hexagonal zinc oxide [P6_3mc, No. 186]; PET-MAD-S 1.6 (machine-learned potential); lowest optical phonon at the zone centre (negative if imaginary): 30.15 cm⁻¹
tetragonal Rb3AuI2 [I4/mmm, No. 139]; r2SCAN; lowest optical phonon at the zone centre (negative if imaginary): 19.64 cm⁻¹
AlB2-type vanadium diboride; r2SCAN; lowest optical phonon at the zone centre (negative if imaginary): 480.1 cm⁻¹
CdZnGaAl2 [I4mm]; PBEsol; lowest optical phonon at the zone centre (negative if imaginary): 60.65 cm⁻¹
Ga2AlN3 [I-4m2], at 10 GPa; r2SCAN; lowest optical phonon at the zone centre (negative if imaginary): 176.3 cm⁻¹; mean lattice thermal conductivity at 300 K: 161.6 W/(m K); lattice thermal conductivity across the c axis at 300 K: 184.0 W/(m K); mean lattice thermal conductivity at 300 K with a single isotope of each element: 181.9 W/(m K)
rhombohedral Al7As5Sb2 [R3m, No. 160], at 1.5 GPa; PET-OMat-S (machine-learned potential); lowest optical phonon at the zone centre (negative if imaginary): 34.57 cm⁻¹
PtNO2F6 [Cmmm], at 1.5 GPa; HSE06+D3(BJ); lowest optical phonon at the zone centre (negative if imaginary): -662.6 cm⁻¹
cubic Fr2PdH6 [Fm-3m, No. 225], at 3 GPa; r2SCAN; lowest optical phonon at the zone centre (negative if imaginary): 55.89 cm⁻¹; mean electronic relative permittivity: 3.063; long-wavelength refractive index (mean over directions): 1.750; birefringence (extraordinary less ordinary index): 0.000
ZrV3C4 [Pm-3m]; PET-OMAD-S (machine-learned potential); lowest optical phonon at the zone centre (negative if imaginary): 161.9 cm⁻¹
trigonal Ga4Al4TeSe7 [P3m1, No. 156]; r2SCAN+D3(BJ); lowest optical phonon at the zone centre (negative if imaginary): 12.91 cm⁻¹
tetragonal HfRuTiSi2 [I-4m2, No. 119], on the lattice of HfRuNiSi2; HISS; lowest optical phonon at the zone centre (negative if imaginary): 137.9 cm⁻¹
AlB2-type MgB2 [P6/mmm]; CHGNet 0.3.0 (machine-learned potential); lowest optical phonon at the zone centre (negative if imaginary): 241.9 cm⁻¹